Within HSE06, Al2BaCaIn2Te8 (P422) (remark: doubtful: it includes the strain energy of another functional's geometry) is found to have an energy of mixing ΔE_mix (reference states: BaInAlTe4 and CaInAlTe4, both in space group P4/nbm) of 3.730 meV per atom.